Simulation summary

formula	space group	method	Weiss constant θ [K]
Ba2GdPaO6	Fm-3m, #225	r2SCAN	-1.5